First-principles data

| formula | space group | theory | ⟨ω$_{p}$⟩ [eV] |
|---|---|---|---|
| W$_{2}$Re$_{2}$Al$_{11}$ | P-1 | r2SCAN, from the Fermi surface | 1.91 |
| SnSiP | P-3m1 | r2SCAN, from the Fermi surface | 4.59 |
| L10 PdHg | - | r2SCAN, from the Fermi surface | 6.69 |
| HfZrPdN | Cmcm | r2SCAN, from the Fermi surface | 4.08 |
| BaSi2 | R-3m | r2SCAN+rVV10, from the Fermi surface | 2.85 |
| Li2PdPt | Pnma | r2SCAN+rVV10, from the Fermi surface | 6.51 |
| ScCuGe | P-62m | r2SCAN, from the Fermi surface | 1.84 |
| Mo$_{2}$SbS$_{2}$ | P2$_{1}$/m | r2SCAN, from the Fermi surface | 2.67 |
| ZrIr3B | Pm-3m | r2SCAN, from the Fermi surface | 0.91 |
| LiSrGe$_{2}$ | Pnma | r2SCAN+rVV10, from the Fermi surface | 2.67 |
| SrYS$_{2}$ | P4/nmm | PBE, from the Fermi surface | 3.67 |
| Li4B3C | P-3m1 | r2SCAN+rVV10, from the Fermi surface | 5.75 |
| Cs$_{3}$Tl$_{5}$ | Cmcm | r2SCAN+rVV10, from the Fermi surface | 1.72 |
| CsRh$_{2}$As$_{2}$ | I4/mmm | r2SCAN, from the Fermi surface | 3.29 |
| Au$_{3}$Cd$_{5}$ | I4/mcm | r2SCAN+rVV10, from the Fermi surface | 5.13 |
| CaPd2As2 | I4/mmm | r2SCAN, from the Fermi surface | 4.98 |
| TaRe2 | P-3m1 | r2SCAN, from the Fermi surface | 8.03 |
| Ti36Al20N21 | P3m1 | r2SCAN, from the Fermi surface | 3.16 |
| V2Ni2Al | I4/mmm | PBE, from the Fermi surface | 3.49 |
| CsRh$_{3}$Bi$_{5}$ | P6/mmm | r2SCAN, from the Fermi surface | 1.59 |
| YRuSi | Pnma | r2SCAN, from the Fermi surface | 2.97 |
| LaPtGe | I4$_{1}$md | r2SCAN, from the Fermi surface | 3.04 |
| Rb$_{10}$Cu$_{7}$Hg$_{5}$Te$_{20}$ | P-4m2 | r2SCAN, from the Fermi surface | 3.86 |
| Ni$_{3}$Sb | Pmmn | r2SCAN, from the Fermi surface | 4.99 |
| RbRhAs | P4/nmm | r2SCAN+rVV10, from the Fermi surface | 2.88 |
| Ba3Ni4P4H2 | I4/mmm | r2SCAN, from the Fermi surface | 2.80 |
| K$_{2}$SrAu$_{3}$Sb$_{3}$ | P6$_{3}$/mcm | r2SCAN+rVV10, from the Fermi surface | 3.58 |
| Pb2NbW2O8 | Pmmm | r2SCAN, from the Fermi surface | 4.02 |
| ScMo2Zn5C2 | R-3m | r2SCAN+rVV10, from the Fermi surface | 5.20 |
| NdPt$_{2}$Ge$_{2}$ | I4/mmm | r2SCAN+rVV10, from the Fermi surface | 5.25 |
| LuHfCu$_{3}$Al | P6$_{3}$mc | r2SCAN, from the Fermi surface | 3.30 |
| Hf$_{6}$AlPb$_{2}$ | P-62m | r2SCAN+rVV10, from the Fermi surface | 2.81 |